Calculated properties

Ti2SnO6 (P-31m), Ti_Sn defect, in the growth limit that most favours this defect by r²SCAN with HSE06 band edges (remark: further charges may be stable) => ΔEf(q = +3) with the Fermi energy at the VBM -1.85 eV, ΔEf(q = +2) with the Fermi energy at the VBM -0.60 eV, ΔEf(q = 0) with the Fermi energy at the VBM 0.55 eV